{"formula": "XeC2O4F2", "sg": "C2/m, #12", "xc": "HSE06+D3(BJ)", "calculated band gap [eV]": 5.53}
{"formula": "LuSF", "sg": "R-3m", "case": "at 300 K", "xc": "r²SCAN", "phononic part of the thermal conductivity for heat flow along the crystallographic a axis [W/m-K]": 5.6, "LTC along the b-axis [W/m-K]": 5.6, "LTC along the c-axis [W/m-K]": 6.0}
{"formula": "Nb4Fe2C", "sg": "Fd-3m", "xc": "r²SCAN", "Fermi-level density of states [per eV per atom]": 0.63}
{"formula": "ZnMoN2", "sg": "P63mc, #186", "case": "at T = 600 K", "xc": "r²SCAN", "force from third-order IFCs as % of that from second-order IFCs at classical thermal displacements": 16, "percent 4-phonon contribution to τ⁻¹ of heat-carrying phonons": 16, "Wigner coherence term as a percentage of total κL": 3}
{"formula": "Ga2TeSeS", "sg": "Cc, #9", "xc": "r²SCAN+rVV10 shifted to the HSE06 gap", "zero-frequency electronic refractive index": 2.67, "ion-clamped dielectric constant": 7.13, "real refractive index (589 nm)": 2.92, "optical birefringence (λ → ∞)": 0.048, "refractive-index anisotropy at 589 nm": 0.075, "direct optical absorption onset E_onset at 1 μm⁻¹ [eV]": 2.43}
{"formula": "Ba2BiScO6", "sg": "Fm-3m, #225", "case": "electron transport", "xc": "HSE06+SOC", "S at carrier concentration 1e+18 cm⁻³ and T = 600 K [μV K⁻¹]": -618, "S at carrier concentration 1e+19 cm⁻³ and T = 600 K [μV K⁻¹]": -421, "S at carrier concentration 1e+20 cm⁻³ and T = 600 K [μV K⁻¹]": -229, "S at carrier concentration 1e+21 cm⁻³ and T = 600 K [μV K⁻¹]": -78}
{"formula": "TaCrPt2", "sg": "P4/mmm, #123", "xc": "r²SCAN", "DOS at the Fermi level (SOC included) [per eV per atom]": 0.84, "cohesion energy calculated with SO coupling [eV per atom]": 5.85}
{"formula": "MgCdO2", "sg": "R-3m", "case": "F on O's site, in the growth that favours it most", "xc": "r²SCAN with HSE06 band edges", "ΔHf (EF = E_VBM + Eg/2) [eV]": -0.56}